Calculated properties

1. MoTe2 on ZrNCl: r2SCAN+rVV10 interlayer binding energy 14.03 meV/Å², interlayer distance 3.637 angstrom, interface dipole energy 0.094 eV
2. TeO2 on In2Se3-oct: r2SCAN+rVV10 interlayer binding energy 13.5 meV/Å², interlayer distance 3.15 angstrom, interface dipole energy -0.0461 eV
3. SnS/MoTe2 heterobilayer: r2SCAN+rVV10 interlayer binding energy 19.63 meV/Å², interlayer distance 3.565 angstrom, interface dipole energy 0.022 eV
4. SnSe2/MoO3 heterobilayer: r2SCAN+rVV10 (remark: unreliable, as it has next to no gap) interlayer binding energy 9.15 meV/Å², interlayer distance 3.03 angstrom, interface dipole energy -0.641 eV